Computed values

Q: What does r2SCAN meta-GGA give for Ru2HfGe (Fm-3m) (remark: without LO-TO splitting)?
A: The highest Γ-point phonon frequency is 235 cm^-1.